amorphous Al0.6Y0.4O1.29N0.14 on GaN; r2SCAN with hybrid band edges (remark: a learned potential made the glass; this method failed a lab check: barrier for electrons); conduction-band offset ΔEc (Al0.6Y0.4O1.29N0.14 minus GaN) 1.726 eV
A15 Ti3Ir (Pm-3n, cubic); DFT-LDA; E_f -0.6 eV per atom
Hf2Cu7 (C2/m, monoclinic); r2SCAN meta-GGA; E_f -0.2 eV per atom
vacancy-ordered double perovskite Cs2TeCl6 (Fm-3m, cubic), temp. 300 K; r2SCAN+rVV10; median mean free path (MFP) of heat-conducting phonons 7.4 nm; median group velocity vg of the heat carriers 1.4 km s⁻¹; τ_median of heat-conducting phonons 4.4 ps
Ba2Cd(BO3)2 (C2/m, monoclinic); rev-vdW-DF2; total magnetic moment per atom 0.0 μB/atom
ordered GaAs0.5Sb0.5 (Amm2, orthorhombic); PBEsol+D3(BJ) (remark: doubtful: it includes the strain energy of another functional's geometry); energy relative to the ordered I-42d structure 13.64 meV atom⁻¹
InAl5As4P2 (P3m1, trigonal), at a pressure of 4 GPa; HSE06 hybrid DFT; average volume per atom 22 Å³ per atom
FePd6Zn2 (P42/mnm); r2SCAN meta-GGA; total magnetic moment per atom 0.5 μB/atom